MgMnCu4Cd2 (space group P4/mmm) by PBEsol => cell volume 116.4 Å³, number of atoms in the cell 8